DFT results

At the DFT (r2SCAN) level, 2H delafossite silver aluminate shows a bulk modulus of 175 GPa. At the DFT (r2SCAN) level, Sr4Ta2O9 (space group P-3c1, #165) shows a bulk modulus of 107 GPa. According to DFT (r2SCAN), Ca2BiF2 (space group I4/mmm, #139) has a bulk modulus of 55 GPa. According to DFT (r2SCAN), RbTl2Rh3F12 (space group R-3m, #166) has a bulk modulus of 34 GPa. According to PET-MAD-S 1.6 (machine-learned potential), SrAu2Al (space group R-3m, #166) has a bulk modulus of 65 GPa. At the DFT (r2SCAN) level, La2AgGa10 (space group I4/mmm, #139) shows a bulk modulus of 75 GPa. At the PET-OMat-S (machine-learned potential) level, Hf2Mn3Fe (space group P63/mmc, #194) shows a bulk modulus of 160 GPa. At the DFT (r2SCAN) level, Hf3Ru4Al (space group Pmmm, #47) shows a bulk modulus of 212 GPa. According to MACE-MPA-0 (machine-learned potential), Nb2W3Mo4 (space group P-3m1) has a bulk modulus of 324 GPa. At the DFT (r2SCAN) level, PdV3O9 (space group C2/c) shows a bulk modulus of 35 GPa. According to DFT (r2SCAN), LaHS (space group P63/mmc, #194) has a bulk modulus of 83 GPa. At the DFT (r2SCAN) level, ScPd5Al2 (space group I4/mmm) shows a bulk modulus of 162 GPa. According to DFT (r2SCAN), Fe2Pd8Te (space group C2/m, #12) has a bulk modulus of 156 GPa. According to DFT (r2SCAN), Y4CS (space group P2/m, #10) has a bulk modulus of 61 GPa. At the DFT (r2SCAN) level, BaGeN2 (space group Cmce, #64) shows a bulk modulus of 96 GPa. At the r2SCAN+rVV10 level, Bi(NO3)3 (space group P21/c, #14) shows a bulk modulus of 22 GPa. At the DFT (r2SCAN) level, RuSn (space group Pm-3m, #221) shows a bulk modulus of 191 GPa. According to DFT (r2SCAN), Y2FeGa6 (space group Fm-3m, #225) has a bulk modulus of 87 GPa. According to DFT (r2SCAN), Dy3GaO6 (space group Cmc21) has a bulk modulus of 157 GPa. According to DFT (r2SCAN), YHfNi2As2 (space group P63/mmc, #194) has a bulk modulus of 138 GPa. At the DFT (r2SCAN) level, LaYPd6 (space group P4/mmm) shows a bulk modulus of 127 GPa. At the AFQMC, under hydrostatic pressure level, fluorite calcium fluoride (with r2SCAN cell and atomic positions) (remark: in a supercell of 6 atoms, carried to the infinite crystal by the RPA) shows a bulk modulus of 86 GPa. When it is measured, the bulk modulus is 86.3 GPa (isothermal). According to r2SCAN+U, CoFe5(PO4)6 (space group R3, #146) has a bulk modulus of 155 GPa. At the DFT (r2SCAN) level, Cr2TiSe4 (space group Cm, #8) shows a bulk modulus of 67 GPa.